Computed values

| Formula | Space group | Theory | Result |
|---|---|---|---|
| HgMg3S2Se2 | Pmm2, orthorhombic | BLYP | unit cell volume 215.0 Å³; number of formula units Z 1 |
| C6H9NO4S | P2_1/c, monoclinic | r2SCAN+D3(BJ)-ATM | volume of the unit cell (Z = 4) 801.4 Å³ |
| B2 ZnAg | - | DFT (r2SCAN) | volume of the unit cell (Z = 1) 31.09 Å³ |
| VSr2P2O9 | Cc, monoclinic | PBE+U | unit cell volume 700.0 Å³; number of formula units Z 4 |
| Sn3Ag2In2 | I4/mmm, tetragonal | DFT (r2SCAN) | unit cell volume 331.4 Å³; number of atoms in the cell 14 |
| Zr2Lu2O7 | C2/m, monoclinic | PBE0 | cell volume 348.7 Å³; number of formula units Z 2; volume per atom 15.85 Å³ |
| langbeinite Tl2Cd2S3O12 | - | LAK | volume of the unit cell (76 atoms) 1144 Å³ |
| Mg2Cd3ZnO6 | P2/m | SevenNet-l3i5 (machine-learned potential) | unit-cell volume (Z = 1) 148.3 Å³; volume per atom 12.36 Å³ |
| bcc Ba | - | HSEsol | unit cell volume (2 atoms) 125.6 Å³ |
| Zn3Pt2Sr3 | Cmcm, orthorhombic | DFT (r2SCAN) | unit cell volume (Z = 4) 786.9 Å³ |
| ordered Si0.25Ge0.75 | P3m1, trigonal | DFT (PBE) | unit cell volume (12 atoms) 275.8 Å³; volume per atom 22.98 Å³ |
| AlZn2AgS4 | I-42m, tetragonal | r2SCAN+D4 | volume of the conventional unit cell (Z = 2) 322.3 Å³ |
| PbGe2S3 | P-3m1, trigonal | PET-MAD-S 1.6 (machine-learned potential) | unit cell volume 133.3 Å³; number of atoms in the cell 6 |
| ordered Hf0.25Ti0.75O2 | I-42m, tetragonal | DFT (PBE) | volume of the conventional unit cell (24 atoms) 250.5 Å³ |
| LiLa2SbO6 | P21/c | DFT (r2SCAN) | unit cell volume (Z = 2) 257.4 Å³; volume per atom 12.87 Å³ |
| CoRuNi2Ge4 | Pm | DFT (PBE) | cell volume 112.8 Å³; number of formula units Z 1 |